crystal  symmetry  method  remark  result
Sr2Mg2ZnIn3Si4  Cm  PET-OMat-S (machine-learned potential)  -  unit cell volume 549.6 Å³; number of atoms in the cell 24; volume per atom 22.90 Å³
rhombohedral perovskite LaCuO3  -  DFT-r2SCAN  -  conventional cell volume (hexagonal axes) 344.4 Å³; number of formula units Z 6; volume per atom 11.48 Å³
BiW2O7  I4/mmm  r2SCAN+rVV10  -  conventional cell volume (Z = 2) 240.4 Å³; volume per atom 12.02 Å³
L12 TiAl3  -  DFT-r2SCAN  -  volume of the conventional unit cell 61.89 Å³; number of atoms in the cell 4
Na7Pd2As  C2/m  DFT-r2SCAN  -  cell volume 540.4 Å³; number of formula units Z 2
Ti2Fe2Ir2SnAl  P-4m2  MACE-MPA-0 (machine-learned potential)  -  unit-cell volume 114.6 Å³; number of atoms in the cell 8; volume per atom 14.33 Å³
RePd2PtO6  Cmmm  PET-OMat-S (machine-learned potential)  doubtful: it relaxed to a cell whose proportions differ from the given one's by over 8%  conventional cell volume 232.7 Å³; number of formula units Z 2; volume per atom 11.63 Å³
TiTaAu  P4/nmm  SCAN  -  cell volume V (Z = 2) 101.0 Å³